Mo2RuAl9 intermetallic (P312)
functional: DFT-PBEsol
softest optical mode frequency at q = 0 (negative if unstable): 117.1 1/cm
phonon-limited in-plane resistivity ρ_ab at 300 K: 57.10 micro-ohm cm
c-axis electron-phonon resistivity at 300 K: 63.65 micro-ohm cm
electron-phonon coupling parameter: 0.651
electron mean free path at 300 K: 4.091 nm

1T-HfSe2 (P-3m1), -1.6% uniaxial strain along [11-20]
functional: rev-vdW-DF2
softest optical mode frequency at q = 0 (negative if unstable): 92.71 1/cm

ordered Sc0.6Al0.4N (R-3m)
functional: DFT-r2SCAN
softest optical mode frequency at q = 0 (negative if unstable): 124.2 1/cm

B19 MoPt
functional: DFT (LDA)
softest optical mode frequency at q = 0 (negative if unstable): 94.07 1/cm

SrAlInSnO6 (R3), -1% (11-20) biaxial strain
functional: DFT-PBEsol
softest optical mode frequency at q = 0 (negative if unstable): 106.6 1/cm
relative permittivity ε_r (electronic contribution, averaged over directions): 3.501
mean long-wavelength refractive index: 1.871

Ta4CoFe3 intermetallic (I4/mmm)
functional: MACE-MPA-0 (machine-learned potential)
softest optical mode frequency at q = 0 (negative if unstable): 54.96 1/cm

Na4CdN2 (R-3m)
functional: PET-OMAD-S (machine-learned potential)
softest optical mode frequency at q = 0 (negative if unstable): 122.9 1/cm

Sr2Ag (Pnnm)
functional: DFT-HSE06
softest optical mode frequency at q = 0 (negative if unstable): 40.16 1/cm